Simulation summary

Q: What does r²SCAN with spin–orbit coupling give for electrons in ZnGa2Te2S2 (P1)?
A: The highest power factor over relaxation time (300 K) is 9.9 ×10¹⁰ W/(m K² s), the highest power factor over relaxation time (600 K) is 34 ×10¹⁰ W/(m K² s) and the highest power factor over relaxation time (900 K) is 59 ×10¹⁰ W/(m K² s).

Q: What does SevenNet-0 (machine-learned potential) give for CuTeF6 (Fm-3m, no. 225)?
A: The lowest optical phonon at the zone centre (negative if imaginary) is -33.49 cm⁻¹.

Q: What does r2SCAN give for PtMg2Sr2 (C2/c, no. 15)?
A: The mean Bader charge (Sr) is 1.19 e, the mean Bader charge (Mg) is 0.47 e and the mean Bader charge (Pt) is -3.33 e.

Task: estimate the r²SCAN+rVV10 result for C5H6Br2S5 (P-1, no. 2).
Answer: hole mass (at 3° from [10−1]) 1.4 m_e, hole mass (at 28° from [101]) 5.7 m_e and hole mass (at 7° from the normal to the ac plane) 31 m_e

Q: What does r²SCAN with HSE06 band edges give for Na vacancy in KNaNdTaO5 (P4/nmm)?
A: The zero phonon line (electron capture at charge 0) is 3.81 eV, the relaxation energy (electron capture at charge 0) is 1.77 eV, the mean phonon energy (electron capture at charge 0) is 49 meV, the lower bound on the Huang Rhys factor (electron capture at charge 0) is 36.3, the classical barrier to nonradiative capture (electron capture at charge 0) is 0.59 eV and the emission peak if radiative (electron capture at charge 0) is 2.04 eV.

Q: What does r2SCAN give for U2CuSb4 (P-4m2)?
A: The field gradient Vzz (Cu) is 0.11 ×10²¹ V/m², the field gradient's asymmetry (Cu) is 0.00, the quadrupole coupling size (Cu) is 0.574 MHz and the highest NQR line (Cu) is 0.287 MHz.

Q: What does r2SCAN give for the (301) facet of Zn2SiO4 (I-42m, no. 121) (top layer O (out of ZnO), then half a plane of O, Zn (out of ZnO) and Si, from the bulk band edges)?
A: The surface electron affinity is 5.1 eV.

Q: What does LDA give for Al3Ru2 (I4/mmm, no. 139)?
A: The volume is 13 Å³ per atom.